DFT results

La$_{2}$CaSrS$_{4}$ (No. 10) by r2SCAN+rVV10 → minimum Ca–S interatomic distance 2.88 angstrom, minimum La–S interatomic distance 2.92 angstrom, minimum Sr–S interatomic distance 2.94 angstrom
HfSiAs (P4/nmm) by r2SCAN+rVV10 → magnetization M 0.00 μB per atom
Co$_{4}$Ta$_{3}$B$_{7}$ (No. 63) by DFT-r2SCAN → magnetization M 0.08 μB per atom
Rh$_{2}$S$_{3}$ (No. 167), T/K = 600 by DFT-r2SCAN → median MFP of heat-carrying phonons 53 nm, median v$_{g}$ (heat carriers) 3.3 km/s, τ$_{median}$ of heat-conducting phonons 14 ps
rutile RuO$_{2}$(110) deposited on wurtz-stannite Cu$_{2}$HgSiSe$_{4}$(010) by r2SCAN+rVV10 (remark: this method failed a lab check: work of separation) → separation work 1.00 J m⁻²
cubic Ir(111) on monoclinic ZnSiO$_{3}$(100) by r2SCAN+rVV10 with HSE06 band edges (remark: this method failed a lab check: a barrier's change between two metals on one substrate) → Schottky barrier height for electrons 3.03 eV, Schottky barrier height for holes 2.52 eV
Al$_{2}$Mg (103) surface (No. 141), Al2Mg termination above Al2Mg, pattern: 1 of 2 that end so by DFT-r2SCAN → surface energy σ 0.97 J m⁻²
non-crystalline O$_{62.5}$Al$_{25}$Hf$_{12.5}$, substitutional sulfur impurity at the oxygen site, site-averaged, E$_{F}$ at the VBM, relative to orthorhombic S$_{8}$ and O$_{2}$ molecules by DFT-r2SCAN (remark: the same calculation in HSE06 failed its lab check; a learned potential made the glass) → formation energy E^f[X^q] at q = +2 1.70 eV, formation energy E^f[X^q] at q = +1 3.21 eV, formation energy E^f[X^q] at q = 0 4.01 eV, formation energy E^f[X^q] at q = -1 8.46 eV
V2Co9Al (P4/mmm) by DFT-r2SCAN → energy width ΔE of the hyperbolic window 0.00 eV, average interband contribution to Im(ε) in the 800–2500 nm range 50
AlMgB$_{4}$ (No. 55) by DFT-r2SCAN → abs. cross section per particle volume (small sphere in water, 400–700 nm) 26 μm²/μm³, abs. cross section per particle volume (small sphere in water, 700–1350 nm) 4.6 μm²/μm³
CoPdNi4 (P3m1) by EAM (force field) → Voigt–Reuss–Hill shear modulus 64.72 GPa, Young's modulus (Voigt–Reuss–Hill average) 171.8 GPa, stiffness matrix element C11 277.3 GPa, stiffness matrix element C12 123.7 GPa, stiffness matrix element C13 101.2 GPa, stiffness matrix element C33 288.7 GPa
InHg$_{2}$CuS$_{4}$ (No. 31), substitutional tin impurity at the indium site, defect formation energy minimized over growth conditions by r2SCAN with HSE06 band edges → formation energy E$_{f}$ of the defect with charge +1 for a Fermi level at the top of the valence band -0.46 eV, formation energy E$_{f}$ of the defect with charge 0 for a Fermi level at the top of the valence band 0.26 eV